{"compound": "Zr6C5", "space_group": "C2/m", "system": "neutral C vacancy (site 3 of 3), 33-atom cell, C-rich", "method": "GGA-PBEsol", "defect formation energy [eV]": 1.81}
{"compound": "RbPmTe4", "space_group": "No. 125", "method": "r2SCAN+rVV10 shifted to the HSE06 gap", "ordinary index no at 589 nm (E ⊥ c)": 4.54, "real part of the refractive index for E ∥ c at 589 nm": 2.65}